Calculated properties

Ti6Co5Rh (space group No. 71) / r²SCAN / EFG Vzz (Rh) -1.32 ×10²¹ V/m² / asymmetry parameter η of the Rh EFG tensor 0.40
CuAl2-type In2Cu, sheared by +1.5% between the [001] and [100] axes / r²SCAN / frequency of the lowest Γ-point optical mode (negative values denote imaginary frequencies) 69.39 cm⁻¹
KPbMnBr5 (space group No. 15) / r2SCAN+U+rVV10 / electron mass 5° off the ab-plane normal 2.0 m0 / me* at 5° from a 3.4 m0 / electron m* (∥ b) 3.8 m0
BaMgGe (space group No. 129) / r2SCAN+SOC (remark: The undoped crystal's own electrons and holes change the coefficient by 10 μV/K or more up to 10²⁰ per cm³ at 300 K, up to 10²⁰ at 600 K and up to 10²¹ at 900 K, and the second set's often at heavier doping and lower temperature too. Those values hang on the overlap, and on giving electrons and holes the same relaxation time. r2SCAN can close a real gap. HSE06 gives these bands no gap) / intrinsic Seebeck coefficient at room temperature with DOS scattering 7 μV K⁻¹ / intrinsic Seebeck coefficient at 600 K with DOS scattering 4 μV K⁻¹ / intrinsic Seebeck coefficient at 900 K with DOS scattering 0 μV K⁻¹
Sc2Mg2Ir4B (space group I4/mmm) / r²SCAN / ħω_p 3.55 eV / square root of the mean-square Fermi velocity 5.52 ×10⁵ m/s / product of resistivity and mean free path 24.4 ×10⁻¹⁶ Ω m² / minimum plasma frequency 2.15 eV / ħω_p (max) 5.34 eV / product of bulk resistivity and mean free path (ρ0λ) along the optimal axis 12.1 ×10⁻¹⁶ Ω m²
Y2Rh2Ga (space group No. 15) / r²SCAN / unscreened free-carrier plasma energy ħω_p 2.46 eV / smallest principal value of unscreened ħω_p 1.75 eV / lowest plasmon frequency 12.38 eV / plasmonic figure of merit −ε′/ε″ at 633 nm 0.01 / αs (opaque sample) 43 % / visible light transmittance of a 10 nm film 27 %
CaAg (space group No. 63) / HSE / DOS near EF (about ±0.2 eV) 0.501 states/eV per atom / mean Fermi velocity ⟨vF⟩ 5.983 10⁵ m/s
BaNbS4 (space group No. 15) / r2SCAN+rVV10 / absorption cross section per unit volume of a small sphere in water from 400 to 700 nm 7.6 μm²/μm³ / absorption cross section per unit volume of a small sphere in water from 700 to 1350 nm 2.7 μm²/μm³
Y2Mo4O15 (space group No. 14), (010) slab, O termination above O, O, Mo, O and O / r²SCAN / Δz of surface O (positive away from the slab center) 0.27 angstrom
Sr2Mg2SiGe (space group No. 51) / r²SCAN / mean atomic volume 26.0 Å³ per atom
TaNbPd2 (space group No. 47) / r²SCAN / shortest Pd–Pd distance 2.78 angstrom / shortest Nb–Nb distance 2.80 angstrom / shortest Ta–Ta distance 2.80 angstrom
Ca2RhIr4B4 (space group Fmmm) / r²SCAN / bulk elastic modulus 188 GPa
CdZn4Te5 (space group No. 156) / Boltzmann equation in r2SCAN+rVV10 / Wigner coherence term as a fraction of the total lattice thermal conductivity at room temperature (r2SCAN, Boltzmann transport) 2.51 % / r2SCAN Boltzmann-transport lattice thermal conductivity anisotropy (highest/lowest direction) at room temperature 1.75 / κ_lat along the lowest-conductivity axis (T = 300 K, BTE, r²SCAN) 3.95 W/(m K) / mean phonon Γ/ω at room temperature (r2SCAN BTE) 1.34 % / average lattice thermal conductivity at room temperature from the Boltzmann transport equation with r2SCAN 5.92 W/(m K)
Pd8BiP2 (space group C2/m) / r²SCAN / C11 228 GPa / C12 109 GPa / C13 130 GPa / C22 234 GPa / C23 125 GPa / C33 184 GPa
Ta3WMn4 (space group No. 47) / r²SCAN / C11 509 GPa / C12 146 GPa / C13 148 GPa / C22 440 GPa / C23 219 GPa / C33 439 GPa
K2InSi4O10(OH) (space group P21/m) / r²SCAN / formation energy relative to the convex hull 0.0 meV/atom / cohesive energy 5.59 eV atom⁻¹ / crystal density 3.09 g/cm3